the nickel aluminum silicide Ni2Al2Si (P-3m1, #164) was studied in DFT-r2SCAN, where its cell volume (Z = 1) equals 64.60 Å³ and its volume per atom equals 12.92 Å³. Ag2H2OS (Pm, #6) was studied in DFT-PBE, where its cell volume equals 93.09 Å³, its number of formula units Z equals 1 and its volume per atom equals 15.51 Å³. the tin zinc sulfide SnZnS2 (P-3m1, #164) was studied in DFT-r2SCAN, where its cell volume (Z = 1) equals 81.41 Å³. Within DFT-PBE, the lutetium yttrium aluminum oxide LuYAl2O6 (Imm2, #44) is found to have a cell volume of 206.4 Å³ and a number of atoms in the cell of 20.